trigonal AgScSe2 (space group No. 164), As at the Se position
functional: r²SCAN with HSE06 band edges
zero phonon line (electron capture at charge 0): 1.31 eV
relaxation energy (electron capture at charge 0): 0.15 eV
emission peak if radiative (electron capture at charge 0): 1.16 eV
emission width at 300 K (electron capture at charge 0): 0.21 eV

monoclinic In3Ga4PAs6 (space group No. 8)
functional: HSE06
volume: 24.8 Å³/atom

WMnPt6 (space group P4/mmm)
functional: r2SCAN
bulk modulus: 247 GPa

Ho2RhSi3 (space group P63/mmc)
functional: r2SCAN
shear modulus: 78.4 GPa
Young's modulus: 192 GPa
Poisson ratio: 0.22
density: 7.67 g/cm³
hydrostatic bulk modulus: 110 GPa
universal anisotropy index: 0.31